Simulation summary

Q: What does MACE-MPA-0 (machine-learned potential) give for Ca2NiPtIn4 (space group Amm2)?
A: The unit-cell volume is 361.2 Å³ and the number of atoms in the cell is 16.

Q: What does r²SCAN+rVV10 give for Ca2Bi (space group I4/mmm)?
A: The unit-cell volume (12 atoms) is 391.0 Å³.

Q: What does HSE06 give for PbTi4O9 (space group C2)?
A: The unit-cell volume is 385.6 Å³, the number of atoms in the cell is 28 and the volume per atom is 13.77 Å³.

Task: estimate the PET-OMAD-S+D3(BJ) (machine-learned potential) result for SnWO5 (space group Pm).
Answer: unit-cell volume 93.06 Å³ and number of formula units Z 1

Q: What does PET-OMat-S (machine-learned potential) give for K2PbMnV2O8 (space group P-3m1)?
A: The unit-cell volume is 211.9 Å³, the number of atoms in the cell is 14 and the volume per atom is 15.13 Å³.

Q: What does PBE give for NaZn4Sb3 (space group R-3m)?
A: The unit-cell volume (hexagonal axes) is 611.3 Å³, the number of formula units Z is 3 and the volume per atom is 25.47 Å³.

Task: estimate the r²SCAN+rVV10 result for TlNbO3 (space group P21/c).
Answer: unit-cell volume (20 atoms) 299.6 Å³

Q: What does HSE06 give for Pd3Zn (space group I4/mmm)?
A: The unit-cell volume is 117.5 Å³, the number of atoms in the cell is 8 and the volume per atom is 14.69 Å³.